First-principles data

Formula, Space group, System, Method, Remark, Result, experiment
PbLa3I3, I4132, "(110) surface, ending in half a plane of La2I4 over PbLa3I3", r2SCAN+rVV10, -, surface formation energy 0.54 J/m², -
a-SiN1.333, -, "Au in an interstitial position, ⟨…⟩ over sites", hybrid DFT (HSE06), this method failed its lab check in oxides; a learned potential made the glass, effective U for charge state +1 2.43 eV; effective U for charge state 0 -0.49 eV, -
BiAlO3, P4mm, -, DFT (r2SCAN), -, largest electronic linear electro-optic coefficient r^el 1.17 pm/V, -
B1 BaO, -, ε_biax = +1% in the (110) plane, hybrid DFT (HSE06), -, calculated energy gap 3.34 eV, unstrained BaO (Fm-3m): band gap = 3.8 eV
LiAsF6, R-3, interstitial Li, r2SCAN with HSE06 band edges, further charges may be stable, (0/+1) donor level above the valence band 6.42 eV; (0/+1) donor level below the conduction band 1.95 eV, -
Sc5Re8Si12, Amm2, -, DFT (r2SCAN), -, mean Sc Bader volume 10.2 Å^3; mean Re Bader volume 19.1 Å^3; mean Si Bader volume 14.0 Å^3, -
MnFe3Ni, R3m, -, PBEsol+DMFT, -, largest paramagnetic-state d-shell local moment at long times 0.881 Bohr magnetons; largest equal-time local magnetic moment of any d shell 2.181 Bohr magnetons; quasiparticle mass enhancement 1/Z 1.971, -
Au2Bi3, P63/mmc, -, DFT (r2SCAN), -, crystal density 12.34 g/cm³; energy relative to competing phases 28 meV/atom; crystal binding energy relative to isolated atoms 2.72 eV/atom; density of states at the Fermi level 0.37 per eV per atom, -